{"compound": "wurtzite GaN", "space_group": "P6₃mc", "system": "P(N)–V(N)", "method": "DFT-HSE06", "(+/3+) transition level above the valence band [eV]": 0.42, "(+/3+) transition level below the conduction band [eV]": 2.77, "(0/+) donor level above the valence band [eV]": 2.71, "(0/+) donor level below the conduction band [eV]": 0.49, "(-/0) acceptor level above the valence band [eV]": 2.84, "(-/0) acceptor level below the conduction band [eV]": 0.36}